Calculated properties

cubic columbium (space group Im-3m, No. 229) / WC / unit cell volume (2 atoms): 35.10 Å³ / volume per atom: 17.55 Å³
rhombohedral LiBiSn₃Te₅ (space group R3m, No. 160) / DFT-HSE06 / unit cell volume (hexagonal axes, 30 atoms): 942.6 Å³
rhombohedral Cd₃HgSe₄ (space group R-3m, No. 166) / MACE-MPA-0 (machine-learned potential) / unit cell volume (hexagonal axes): 575.0 Å³ / number of formula units Z: 3
orthorhombic ordered Hf₀.₅Ti₁.₅N (space group Imma, No. 74) / r²SCAN+SOC / unit cell volume: 313.5 Å³ / number of atoms in the cell: 24
monoclinic NiGeP₃ (space group Cc, No. 9) / DFT-PBEsol / unit cell volume: 313.5 Å³ / number of formula units Z: 4
ZnS (space group I4/m) / DFT-r2SCAN / unit cell volume (Z = 8): 372.4 Å³
monoclinic Ti₂SnO₆ (space group C2/m, No. 12) / DFT-r2SCAN / unit cell volume: 210.4 Å³ / number of atoms in the cell: 18 / volume per atom: 11.69 Å³
NaCl-type tin monotelluride / DFT (LDA) / unit cell volume (8 atoms): 244.2 Å³
trigonal Hf₂SnS₃Se₃ (space group P3m1, No. 156) / rVV10 / unit cell volume (Z = 1): 220.6 Å³
KBe2BO3F2 (space group R-3c) / SevenNet-l3i5+D3(BJ) (machine-learned potential) / unit cell volume (hexagonal axes): 637.6 Å³ / number of atoms in the cell: 54
PaF5 (space group I422) / r²SCAN+rVV10 / unit cell volume: 133.4 Å³ / number of atoms in the cell: 12 / volume per atom: 11.12 Å³
Ti3Zr (space group P-6m2) / HISS+SOC / unit cell volume: 74.83 Å³ / number of atoms in the cell: 4
orthorhombic Co₂Ni (space group Pnma, No. 62) / DFT-PBEsol / unit cell volume (12 atoms): 124.6 Å³
LiInO2 (space group I41/amd) / DFT-PBEsol / unit cell volume (Z = 4): 173.2 Å³ / volume per atom: 10.83 Å³
Cd2Si2PSbAs2 (space group C2) / r²SCAN+D4+SOC / unit cell volume (16 atoms): 390.0 Å³ / volume per atom: 24.38 Å³
tetragonal Cd₂Pb₃Bi (space group I4₁/amd, No. 141) / DFT-r2SCAN / unit cell volume (Z = 4): 691.9 Å³